{"formula": "InGa₂AlO₆", "sg": "No. 8", "xc": "r²SCAN+D4", "unit-cell volume [Å³]": 218.9, "number of formula units Z": 2}
{"formula": "Rh₄Bi₄Se₃S", "sg": "No. 146", "xc": "r²SCAN", "volume of the unit cell (hexagonal axes) [Å³]": 751.2, "number of formula units Z": 3}